Computed values

SCAN gives NaBeAs in P-6m2 a cell volume V (Z = 1) of 57.01 Å³.
MACE-MPA-0+D3(BJ) (machine-learned potential) predicts that cubic Ba$_2$BiTaO$_6$ in Fm$\bar{3}$m, cubic has a volume of the conventional unit cell (40 atoms) of 648.7 Å³.
PBEsol predicts that Sn$_4$Si$_3$C in P3m1, trigonal has a cell volume (8 atoms) of 193.4 Å³ and a volume per atom of 24.18 Å³.
r²SCAN+rVV10 gives TiTeF$_8$ in P2$_1$/c, monoclinic a conventional cell volume of 550.4 Å³, a number of atoms in the cell of 40 and a volume per atom of 13.76 Å³.
PET-OMAD-S (machine-learned potential) predicts that ZrVPd$_2$Si$_4$ in Pmmm, orthorhombic has a conventional cell volume of 113.2 Å³ and a number of atoms in the cell of 8.
PET-OMAD-S+D3(BJ) (machine-learned potential) gives C3H9ISn in P21/m a volume of the unit cell (28 atoms) of 342.1 Å³.
r2SCAN gives Ba3MnS5 in P63/m a conventional cell volume (18 atoms) of 463.5 Å³ and a volume per atom of 25.75 Å³.
LDA predicts that CaCuTeF in P4/nmm, tetragonal has a unit cell volume (Z = 2) of 138.8 Å³.
r2SCAN predicts that YNi4Ge in Cmmm has a unit-cell volume of 164.6 Å³ and a number of atoms in the cell of 12.
LDA gives chalcopyrite zinc silicon arsenide a cell volume V of 332.0 Å³ and a number of atoms in the cell of 16.
r²SCAN+U predicts that La$_2$Ni$_2$O$_7$ in Fd$\bar{3}$m, cubic has a unit-cell volume (88 atoms) of 1078 Å³.
vdW-DF3-opt1 gives Ni2Se3 in R-3c a volume of the conventional unit cell (hexagonal axes, Z = 6) of 510.2 Å³.